Simulation summary

crystal  symmetry  method  cell volume V (Z = 2) [Å³]
monoclinic titanium niobium nitride Ti4NbN5  C2/m, monoclinic  PET-OMAD-S (machine-learned potential)  190.7